Calculated properties

Formula; Symmetry; Method; Resistivity–mean free path product along the worst axis [×10⁻¹⁶ Ω m²]
tetragonal MoPd4Pt4; I4/mmm; r²SCAN; 11.3
orthorhombic Ti6RhIr; Cmmm; r²SCAN; 21.1